First-principles data

Calculations on Cs$_2$Li$_{12}$Te$_7$ (P$\bar{3}$) with r2SCAN+rVV10 yield a mean net atomic charge of Cs from Bader analysis of 0.70 e, a mean net atomic charge of Li from Bader analysis of 0.88 e and a mean net atomic charge of Te from Bader analysis of -1.71 e. Calculations on C$_4$H$_{15}$NO$_{12}$Si$_5$ (P2$_1$) with r2SCAN+rVV10 yield a mean net atomic charge of N from Bader analysis of -1.06 e, a mean net atomic charge of H from Bader analysis of 0.20 e, a mean net atomic charge of Si from Bader analysis of 3.35 e, a mean net atomic charge of C from Bader analysis of 0.24 e and a mean net atomic charge of O from Bader analysis of -1.64 e. With r2SCAN+rVV10, we obtain for InS (P-6m2) a mean net atomic charge of In from Bader analysis of 0.89 e and a mean net atomic charge of S from Bader analysis of -0.89 e. With r2SCAN+rVV10, we obtain for HgGeS (P3m1) a mean net atomic charge of Hg from Bader analysis of 0.01 e, a mean net atomic charge of Ge from Bader analysis of 0.78 e and a mean net atomic charge of S from Bader analysis of -0.79 e. With r2SCAN meta-GGA, we obtain for SrAuTeO$_6$ (C2) a mean net atomic charge of Sr from Bader analysis of 1.72 e, a mean net atomic charge of Au from Bader analysis of 1.46 e, a mean net atomic charge of Te from Bader analysis of 3.38 e and a mean net atomic charge of O from Bader analysis of -1.09 e. With r2SCAN meta-GGA, we obtain for Fe$_2$CoAl (Immm) a mean net atomic charge of Fe from Bader analysis of -0.22 e, a mean net atomic charge of Co from Bader analysis of -1.17 e and a mean net atomic charge of Al from Bader analysis of 1.61 e. With r2SCAN meta-GGA, we obtain for ScRhP (P2$_1$/m) a mean net atomic charge of Sc from Bader analysis of 1.60 e, a mean net atomic charge of Rh from Bader analysis of -0.59 e and a mean net atomic charge of P from Bader analysis of -1.02 e. With r2SCAN meta-GGA, we obtain for MgPd$_8$Ga$_2$ (C2/m) a mean net atomic charge of Mg from Bader analysis of 1.61 e, a mean net atomic charge of Pd from Bader analysis of -0.38 e and a mean net atomic charge of Ga from Bader analysis of 0.71 e.